ordered In0.75Ga0.25Sb0.25As0.75 (space group Amm2, no. 38) was studied in SG4, where its lowest zone-center optical phonon frequency (negative if imaginary) equals 37.16 cm^-1.